Simulation summary

formula, space group, theory, remark, net magnetic moment [μB per formula unit]
KPtF6, R-3m, DFT (r2SCAN), -, 1.00
AuMnSb, F-43m, DFT (r2SCAN), not the ground state, 4.86
Pt6Si2B, No. 189, DFT (r2SCAN), -, 0.00
KHoS2, No. 166, HLE16, not the ground state, 4.00
CaCdAsH, No. 156, DFT (r2SCAN), -, 0.00
Fe8Sn, I4/mmm, HISS, -, 22.24
WHfVO6, No. 149, hybrid DFT (HSE06), not the ground state, 3.00
Ce3Ru4Al12, No. 194, DFT (r2SCAN), -, 0.00
CsKTa2Se6, No. 8, r2SCAN+rVV10, -, 0.00
Ac4AsSe3, No. 221, DFT (r2SCAN), -, 0.00
Ti5In2Sb, No. 140, r2SCAN+rVV10, -, 0.00
CoNi12Ag3, No. 123, DFT (r2SCAN), another spin order may be lower, 9.37
Cu2BeSiTe4, No. 82, r2SCAN+rVV10, -, 0.00
NdIr2Zn9, No. 141, DFT (r2SCAN), 4f moments left out, 0.00
Pa2Sc6C7, No. 12, DFT (r2SCAN), the magnetic order is undecided, 0.08
Mo5N9, No. 187, DFT (r2SCAN), -, 0.00
DyAgTe2, No. 113, HISS, other calculations of this phase find no net moment, 5.0
B2 CoAl, No. 221, MS2, in its own antiferromagnetic order, 0.00
KFeC6O6N3·4H2O, No. 13, r2SCAN+rVV10, -, 0.00
ilmenite CoTiO3, -, MS2, in its own antiferromagnetic order, 0.00
MnPd2Ag, No. 123, DFT (r2SCAN), -, 0.00
HfTiGe, No. 139, DFT (r2SCAN), -, 0.00
GdNb6Cl18, No. 148, r2SCAN+rVV10, -, 8.0
V3MoO6, No. 148, r2SCAN+U, -, 0.00
Ba5V5O14, No. 5, r2SCAN+U, -, 7.00
HfTi2Sn2C2, No. 166, DFT (r2SCAN), -, 0.00
LiCeCu2P2, No. 164, DFT (r2SCAN), the magnetic order is undecided, 0.97
Cs2Zn25Te26, P-4m2, r2SCAN+rVV10, -, 0.00
FeCrO2(OH)2, No. 6, r2SCAN+rVV10, -, 2.0
Ca3ScAl8, P-4m2, DFT (r2SCAN), -, 0.00
CuAlTe2, P-3m1, DFT (r2SCAN), -, 0.00
YNi2P2, No. 129, DFT (PBEsol), -, 0.00